Calculated properties

Within r²SCAN + spin-orbit coupling, Na2Cu(CO3)2·3H2O (space group P21/c) is found to have a spin magnetization of 0.06 T.